Crystal & Symmetry & Theory & Volume [Å³/atom] \\
\hline
SnAgGe$_2$Te$_4$ & P2/m & r2SCAN+rVV10 & 27 \\